First-principles data

| Formula | Space group | Case | Functional | Result |
|---|---|---|---|---|
| Si2CN4 | Aea2 | +1% uniaxial strain parallel to [010] | DFT-HSE06 | distance from N to its farthest first-shell neighbor 1.731 Å; average lateral strain -0.430 % |
| C12H10Cl2HgN2O4 | P-1 | under 0.5 GPa | HSE06+D3 | distance from N to its farthest first-shell neighbor 1.333 Å; volume strain εV -4.176 % |